Computed values

formula, symmetry, theory, remark, result
trigonal Ta2C(0001)/monoclinic MnPS3(001), -, r2SCAN+rVV10, this method failed a lab check: work of separation, work of separation 2.78 J m⁻²
C17H19Co, P2_1, r2SCAN+rVV10, -, conduction-band density-of-states effective mass 9.6 m_e; N_c at 300 K 7.5e+20 cm⁻³; energy of the next conduction band above the lowest one 0.00 eV; valence band DOS mass 26 m_e; VB effective density of states at 300 K 3.3e+21 cm⁻³; valence-band separation E_v1 − E_v2 0.00 eV